| Compound | Case | Method | Transition level above valence band (+1/0) [eV] | Transition level below conduction band (+1/0) [eV] |
|---|---|---|---|---|
| beta-O3Te | lithium interstitial (Li_i) | r2SCAN with HSE06 band edges | 2.88 | 0.05 |